We ran r²SCAN+rVV10 on Tl4InBrCl4 (R-3m) and found that its unit cell volume (hexagonal axes) is 838.5 Å³, its number of formula units Z is 3 and its volume per atom is 27.95 Å³.
When IrNi4 (#87) is calculated with SevenNet-l3i5 (machine-learned potential), the unit cell volume (10 atoms) is 115.3 Å³.
When Al3VZr2 (#166) is calculated with r2SCAN, the unit cell volume (hexagonal axes, Z = 3) is 322.0 Å³.
We ran rVV10 on BrCl2LiMg (#11) and found that its unit cell volume is 222.7 Å³ and its number of formula units Z is 2.
We ran PBEsol on Ga2In2As3Sb (Pmm2) and found that its unit cell volume is 214.7 Å³ and its number of formula units Z is 1.
We ran OFR2 on CuRbSe (#194) and found that its unit cell volume (6 atoms) is 152.4 Å³ and its volume per atom is 25.40 Å³.
When Hf2PdSb3 (#115) is calculated with vdW-DF2, the unit cell volume is 147.2 Å³ and the number of atoms in the cell is 6.
When AlCo2Si2 (#164) is calculated with MS0, the unit cell volume is 59.96 Å³ and the number of formula units Z is 1.
We ran r2SCAN on Ni8Ga4N (P4/mmm) and found that its unit cell volume is 144.8 Å³ and its number of atoms in the cell is 13.
We ran PBEsol on ordered Mg0.25Hg0.75Te (#156) and found that its unit cell volume is 274.0 Å³, its number of atoms in the cell is 8 and its volume per atom is 34.26 Å³.
We ran PBE on AlB4InN6 (#8) and found that its unit cell volume is 241.4 Å³ and its number of formula units Z is 2.
When AuBr4InRb2 (#10) is calculated with r2SCAN, the unit cell volume (Z = 1) is 313.2 Å³.